Computed values

Task: estimate the r2SCAN+SOC result for p-type transport in AlGeSe (#166) (remark: The undoped crystal's own electrons and holes change the coefficient by 10 μV/K or more up to 10¹⁸ per cm³ at 900 K, and the second set's often at heavier doping and lower temperature too. Those values hang on the gap, and on giving electrons and holes the same relaxation time. r2SCAN usually makes a gap too narrow. HSE06 gives these bands a gap of 1.27 eV).
Answer: maximum PF/τ at 300 K 4.3 ×10¹⁰ W/(m K² s), maximum PF/τ at 600 K 12 ×10¹⁰ W/(m K² s) and maximum PF/τ at 900 K 21 ×10¹⁰ W/(m K² s)

Q: What does HSE06+SOC give for holes in Ca2ZrTiSi2O10 (P-1)?
A: The maximum PF/τ at 300 K is 11 ×10¹⁰ W/(m K² s), the maximum PF/τ at 600 K is 23 ×10¹⁰ W/(m K² s) and the maximum PF/τ at 900 K is 28 ×10¹⁰ W/(m K² s).

Q: What does r2SCAN+SOC give for p-type transport in In2CdSiAs4 (#121) (remark: The undoped crystal's own electrons and holes change the coefficient by 10 μV/K or more up to 10¹⁹ per cm³ at 900 K, and the second set's often at heavier doping and lower temperature too. Those values hang on the gap, and on giving electrons and holes the same relaxation time. r2SCAN usually makes a gap too narrow. HSE06 gives these bands a gap of 0.94 eV)?
A: The maximum PF/τ at 300 K is 9.4 ×10¹⁰ W/(m K² s), the maximum PF/τ at 600 K is 32 ×10¹⁰ W/(m K² s) and the maximum PF/τ at 900 K is 55 ×10¹⁰ W/(m K² s).

Q: What does HSE06+SOC give for p-type transport in In7GeIrO8 (#216)?
A: The maximum PF/τ at 300 K is 14 ×10¹⁰ W/(m K² s), the maximum PF/τ at 600 K is 15 ×10¹⁰ W/(m K² s) and the maximum PF/τ at 900 K is 15 ×10¹⁰ W/(m K² s).

Q: What does r2SCAN+SOC give for holes in ZrGeTe4 (Cmc21) (remark: The undoped crystal's own electrons and holes change the coefficient by 10 μV/K or more up to 10¹⁹ per cm³ at 600 K and up to 10¹⁹ at 900 K, and the second set's often at heavier doping and lower temperature too. Those values, of which some even have their sign reversed, hang on the gap, and on giving electrons and holes the same relaxation time. r2SCAN usually makes a gap too narrow. HSE06 gives these bands a gap of 0.62 eV)?
A: The highest power factor normalised by the relaxation time at 300 K with a Seebeck coefficient of magnitude no less than 100 microvolts per K is 2.5 ×10¹⁰ W/(m K² s).

Task: estimate the r2SCAN+SOC result for electrons in the conduction band of ScAl2F9 (scandium aluminum fluoride) (#164) (remark: The electrons are so heavy that they may hop rather than move in bands, which the calculation assumes).
Answer: maximum PF/τ at 300 K 7.4 ×10¹⁰ W/(m K² s), maximum PF/τ at 600 K 5.8 ×10¹⁰ W/(m K² s) and maximum PF/τ at 900 K 4.4 ×10¹⁰ W/(m K² s)

Q: What does HSE06+SOC give for electrons in the conduction band of Ca5Ge2N6 (#15)?
A: The maximum PF/τ at 300 K is 2.3 ×10¹⁰ W/(m K² s), the maximum PF/τ at 600 K is 6.3 ×10¹⁰ W/(m K² s) and the maximum PF/τ at 900 K is 11 ×10¹⁰ W/(m K² s).

Task: estimate the HSE06+SOC result for electrons in the conduction band of Ca2HfZrO6 (calcium hafnium zirconium oxide) (#14).
Answer: maximum PF/τ at 300 K 12 ×10¹⁰ W/(m K² s), maximum PF/τ at 600 K 38 ×10¹⁰ W/(m K² s) and maximum PF/τ at 900 K 63 ×10¹⁰ W/(m K² s)